Simulation summary

| Formula | Functional | Result |
|---|---|---|
| BiOCl (001) [P4/nmm] grown on LiF (100) [Fm-3m] | r2SCAN+rVV10 with HSE06 band edges | E_v(BiOCl) - E_v(LiF) 1.27 eV; E_c(BiOCl) - E_c(LiF) -7.21 eV |
| AlF3 (10-14) [R-3c] grown on GaP (110) [F-43m] | r2SCAN+rVV10 with HSE06 band edges | E_v(AlF3) - E_v(GaP) -6.81 eV; E_c(AlF3) - E_c(GaP) 1.73 eV |